Simulation summary

[HSE06] usovite-type Ba2CaCoFe2F14: calculated direct band gap = 4.21 eV
[LDA] alpha-PbO, ε_biax = +3% in the (110) plane (remark: without LO-TO splitting): top zone-centre optical mode = 421 cm⁻¹
[r2SCAN] AgH2PO4 (Fdd2), fixed KH2PO4 cell: calculated VBM–CBM gap = 3.06 eV
[HSE06] 4H-ZnS, Ru at the Zn position (Ru_Zn) (site 2 of 2), 1 out of 16: calculated largest Eg near the Fermi energy = 0.942 eV, calculated energy gap between occupied and unoccupied states = 0.000 eV, total magnetization of the cell = 2 μB, maximum atom-resolved spin moment = 1.537 μB; vs experiment: undoped ZnS (4H, P63mc): band gap 3.85 eV
[r2SCAN] SrMgZnGa2 (I-4m2) (remark: without LO-TO splitting): top zone-centre optical mode = 247 cm⁻¹
[r2SCAN+U] Fe(TeO3)F (P21/c), (001) surface, ending in O over Te, from the bulk band edges: surface ionization energy = 5.87 eV
[r2SCAN+D3(BJ)-ATM] K4H2SeSI2 (Pm): static dielectric constant ε0 = 5.4
[PBEsol] (100) Ca2Pb surface (Pnma), t_film = 18.4 Å: surface ionization energy = 2.67 eV